Calculated properties

| crystal | expt. | theory | remark | result |
|---|---|---|---|---|
| CaPtO3(010) covered by Ar(111), fit 2 | - | r²SCAN+rVV10 with HSE06 band edges | - | valence band offset of Ar with respect to CaPtO3 -8.51 eV; conduction band offset of Ar with respect to CaPtO3 -1.21 eV |
| As2S3(010) covered by CaMg2N2(10-11) | - | r²SCAN+rVV10 with HSE06 band edges | - | valence band offset of CaMg2N2 with respect to As2S3 1.49 eV; conduction band offset of CaMg2N2 with respect to As2S3 2.09 eV |
| Ba2HfS4(001) covered by Sr2SnS4(010) | - | r²SCAN+rVV10 with HSE06 band edges | - | valence band offset of Sr2SnS4 with respect to Ba2HfS4 -0.55 eV; conduction band offset of Sr2SnS4 with respect to Ba2HfS4 1.41 eV |
| Pnma MoO3(100) on P-3m1 Ac2O3(0001) | - | r²SCAN+rVV10 with HSE06 band edges | - | valence band offset of MoO3 with respect to Ac2O3 -2.96 eV; conduction band offset of MoO3 with respect to Ac2O3 -4.64 eV |
| HfSe3(101) covered by ZnSnAs2(100) | - | r²SCAN+rVV10 with HSE06 band edges | - | valence band offset of ZnSnAs2 with respect to HfSe3 0.06 eV; conduction band offset of ZnSnAs2 with respect to HfSe3 -0.12 eV |
| InGaP2(100) [zincblende (110)] covered by AlInP2(100) [zincblende (110)] | - | r²SCAN+rVV10 with dielectric-dependent hybrid r²SCAN band edges | not checked against measurements | valence band offset of AlInP2 with respect to InGaP2 -0.31 eV; conduction band offset of AlInP2 with respect to InGaP2 0.17 eV |
| I-42d AgGaSe2(110) on I-42d CdSiAs2(110), fit 3 | - | r²SCAN+rVV10 with dielectric-dependent hybrid r²SCAN band edges | this method missed its lab check | valence band offset of AgGaSe2 with respect to CdSiAs2 -0.56 eV; conduction band offset of AgGaSe2 with respect to CdSiAs2 -0.49 eV |
| cubic ZnS(110) covered by LiF(100) | - | r²SCAN+rVV10 with HSE06 band edges | - | valence band offset of LiF with respect to ZnS -3.80 eV; conduction band offset of LiF with respect to ZnS 4.65 eV |
| GaAs(100) covered by tetragonal HfO2(001) | the interface of HfO2 with GaAs: valence band offset 2.1 eV (GaAs's edge is the higher, photoemission), conduction band offset 1.9 eV (in size) | r²SCAN+rVV10 with HSE06 band edges | - | valence band offset of HfO2 with respect to GaAs -4.62 eV; conduction band offset of HfO2 with respect to GaAs 0.381 eV |
| ZrS3(001) covered by GeS(001) | - | r²SCAN+rVV10 with HSE06 band edges | - | valence band offset of GeS with respect to ZrS3 1.64 eV; conduction band offset of GeS with respect to ZrS3 1.36 eV |
| Sr2ZnN2(001) covered by YOF(0001) | - | r²SCAN+rVV10 with HSE06 band edges | - | valence band offset of YOF with respect to Sr2ZnN2 -5.21 eV; conduction band offset of YOF with respect to Sr2ZnN2 -0.167 eV |
| Cmc21 K2S3(010) on 4H SiC(11-20) | - | r²SCAN+rVV10 with HSE06 band edges | - | valence band offset of K2S3 with respect to SiC 0.20 eV; conduction band offset of K2S3 with respect to SiC -0.58 eV |